optB86b-vdW run on TlNO₃ [R3m] (remark: doubtful: it relaxed to a cell whose proportions differ from the given one's by over 8%) finished: unit cell volume (hexagonal axes) = 241.8 Å³, number of formula units Z = 3
r²SCAN run on FeCo₃Al₂ [P3̄m1] finished: volume of the conventional unit cell (6 atoms) = 67.86 Å³